Calculated properties

At the PET-OMat-S (machine-learned potential) level, Cd3MgZn2O6 [P31m] shows a cell volume of 175.2 Å³ and a number of formula units Z of 1.
According to r²SCAN, HfPtSn [F-43m] has a cell volume (Z = 4) of 255.4 Å³.
At the PBEsol level, Ga2AlPSb2 [Imm2] shows a cell volume (12 atoms) of 306.5 Å³.
According to HSE06, SnLuSbO6 [P312] has a cell volume of 114.6 Å³ and a number of formula units Z of 1.
According to r²SCAN, Co3Ti2Sc [P4/mmm] has a cell volume (6 atoms) of 84.36 Å³.
According to PET-OMat-S (machine-learned potential), NaCl-type NdN has a cell volume of 137.7 Å³, a number of formula units Z of 4 and a volume per atom of 17.21 Å³.
According to r²SCAN+rVV10, C20H10F4I2N4 [P-1] has a cell volume of 938.4 Å³ and a number of formula units Z of 2.
At the PBE0 level, In2Al2NP3 [Cm] shows a cell volume (16 atoms) of 317.6 Å³ and a volume per atom of 19.85 Å³.
At the r²SCAN level, MoB2 [I41/amd] shows a cell volume (12 atoms) of 104.0 Å³.
At the r²SCAN level, Sr3Te4O11 [P-1] shows a cell volume of 604.1 Å³ and a number of formula units Z of 2.
At the PBE0 level, L10 RhTi shows a cell volume (2 atoms) of 29.24 Å³.
At the MS2 level, Sn4As3 [R-3m] shows a cell volume (hexagonal axes) of 511.6 Å³, a number of formula units Z of 3 and a volume per atom of 24.36 Å³.
At the optB86b-vdW level, BaHgSe2 [Pmc21] shows a cell volume (Z = 4) of 496.0 Å³.
At the revPBE+D3 level, wolframite-type MgWO4 [P2/c] shows a cell volume of 132.7 Å³ and a number of atoms in the cell of 12.
At the HSE06 level, Mn3Al3SiGe2 [Amm2] shows a cell volume (Z = 4) of 443.4 Å³ and a volume per atom of 12.32 Å³.
At the HSE06 level, RuAg [Pm-3m] shows a cell volume (Z = 1) of 30.36 Å³.